First-principles data

We ran r²SCAN on Ba5PtAu2O (space group Cmc21) and found that its Fermi-level density of states is 0.48 per eV per atom. We ran r²SCAN on MoTi3As4 (space group P-3m1, #164) and found that its Fermi-level density of states is 0.52 per eV per atom.